Computed values

Within DFT (PBEsol), B4Mn3 (space group Immm, #71) is found to have a unit-cell volume of 108.2 Å³, a number of formula units Z of 2 and a volume per atom of 7.726 Å³.
Within DFT (PBEsol), C2MoTi2 (space group P-6m2, #187) is found to have a unit-cell volume (Z = 2) of 118.7 Å³.
Within DFT (r2SCAN), Cu6Au3Be2Zn4 (space group I4/mmm) is found to have a unit-cell volume (30 atoms) of 383.1 Å³.
Cl6Cs2Tl (space group Fm-3m, #225) was studied in r2SCAN+rVV10, where its unit-cell volume equals 1079 Å³ and its number of atoms in the cell equals 36.
PdSnU (space group P63mc, #186) was studied in DFT (r2SCAN), where its unit-cell volume (Z = 2) equals 137.9 Å³.
chalcopyrite CuGaS2 was studied in SCAN, where its unit-cell volume (16 atoms) equals 298.9 Å³.
MoO3 (space group Cc) was studied in r2SCAN+U, where its unit-cell volume equals 647.0 Å³ and its number of atoms in the cell equals 48.
AsAuLa (space group Cm, #8) was studied in DFT (r2SCAN), where its unit-cell volume equals 291.2 Å³, its number of formula units Z equals 4 and its volume per atom equals 24.27 Å³.
Within PET-MAD-S 1.6 (machine-learned potential), MgSe3Te2Zn4 (space group R3m, #160) is found to have a unit-cell volume (hexagonal axes, 30 atoms) of 773.4 Å³.
Within r2SCAN+rVV10, InZrSbO6 (space group P-1) is found to have a unit-cell volume of 213.3 Å³ and a number of formula units Z of 2.
Within r2SCAN+rVV10, F4H2K2MgZn (space group I4/mmm, #139) is found to have a unit-cell volume (20 atoms) of 255.0 Å³.
Ca2Ga7Mg12 (space group P-3, #147) was studied in DFT (r2SCAN), where its unit-cell volume equals 442.9 Å³ and its number of atoms in the cell equals 21.
Within MACE-MPA-0 (machine-learned potential), CaLaZn (space group I4mm, #107) is found to have a unit-cell volume (6 atoms) of 186.2 Å³ and a volume per atom of 31.03 Å³.
Within PET-OMAD-S (machine-learned potential), LiRhSbY (space group F-43m, #216) is found to have a unit-cell volume of 283.3 Å³, a number of formula units Z of 4 and a volume per atom of 17.71 Å³.
Fe4YZn8 (space group I4/mmm, #139) was studied in DFT (r2SCAN), where its unit-cell volume (Z = 2) equals 380.1 Å³.
FeO4 (space group I-42m, #121) was studied in sX-LDA, where its unit-cell volume (Z = 2) equals 122.1 Å³.
CdCl6CsTl (space group P312, #149) was studied in hybrid DFT (HSE06), where its unit-cell volume equals 317.5 Å³ and its number of atoms in the cell equals 9.
Within DFT (PBEsol), Ge4S3Se (space group I4/mmm, #139) is found to have a unit-cell volume of 313.7 Å³ and a number of formula units Z of 2.
Within DFT (r2SCAN), B2Pt8Si (space group C2/m, #12) is found to have a unit-cell volume (Z = 2) of 312.8 Å³.
Within DFT (r2SCAN), Ti4MoC4N (space group R-3m) is found to have a unit-cell volume (hexagonal axes) of 300.3 Å³ and a number of formula units Z of 3.
Within r2SCAN+D3, CaTi2O4-type Cr2MgO4 is found to have a unit-cell volume (28 atoms) of 258.2 Å³.
Within DFT (r2SCAN), Mn2CoNi2Si (space group C2/m) is found to have a unit-cell volume of 144.6 Å³ and a number of atoms in the cell of 12.
Within DFT (r2SCAN), CuGa3Zr2 (space group R-3m, #166) is found to have a unit-cell volume (hexagonal axes) of 295.3 Å³, a number of atoms in the cell of 18 and a volume per atom of 16.41 Å³.
Ga4N3As (space group Cm) was studied in PET-MAD-S 1.6 (machine-learned potential), where its unit-cell volume equals 221.5 Å³ and its number of atoms in the cell equals 16.